First-principles data

Within r2SCAN+rVV10, amorphous Si–Al–B–Sr–O–N (24.4 at.% Si, 6.3 at.% Al, 5.9 at.% B, 5.5 at.% Sr, 29 at.% O and 29 at.% N) (remark: a learned potential made the glass) is found to have a constant-volume specific heat (harmonic approximation, 500 K) of 0.865 kJ/(kg K) and a constant-volume specific heat (harmonic approximation, 600 K) of 0.922 kJ/(kg K).

amorphous Bi19.4Pb16.7Ba9O54.9 was studied in r2SCAN+rVV10 (remark: a learned potential made the glass), where its constant-volume specific heat (harmonic approximation, 500 K) equals 0.245 kJ/(kg K) and its constant-volume specific heat (harmonic approximation, 600 K) equals 0.249 kJ/(kg K).